BiYBa2O6 (R-3, no. 148)
functional: HSE06 hybrid DFT
calculated band gap: 3.80 eV

ZnHgAs2P2 (R3m), 2 + 2 superlattice
functional: DFT (PBEsol)
calculated band gap: 0.00 eV

CoC4N2H4Cl2 (Cmmm, no. 65)
functional: HISS
calculated band gap: 2.64 eV

Pd3Zr3Sb4 (I-43d, no. 220)
functional: HSE06 hybrid DFT
calculated band gap: 0.83 eV

AlAgCs2As2 (P42/m, no. 84)
functional: HSE06 with spin-orbit coupling
calculated band gap: 1.93 eV

C8H8ClN3S (P-1, no. 2)
functional: HSE06 hybrid DFT
calculated band gap: 3.36 eV

Mo5Sc (C2/m, no. 12), +1.5% biaxial strain in the (001) plane
functional: r2SCAN meta-GGA
calculated band gap: 0.00 eV

β-TaNO, (100)-oriented surface, 9.8 Å film
functional: HSEsol
calculated band gap: 2.66 eV
experiment: bulk TaNO (P21/c): band gap 2.4 eV

NpURb2N4 (P2/m, no. 10)
functional: HSE06 hybrid DFT
calculated band gap: 1.23 eV

CuAuO (P21/m, no. 11)
functional: WC
remark: doubtful: the gap is so narrow that the bands may be crossed or inverted
calculated band gap: 0.14 eV

α-beryllium iodide (Ibam, no. 72)
functional: HSE06 hybrid DFT
calculated band gap: 4.78 eV

HgNa6F12 (R-3, no. 148)
functional: HSE06 hybrid DFT
calculated band gap: 0.00 eV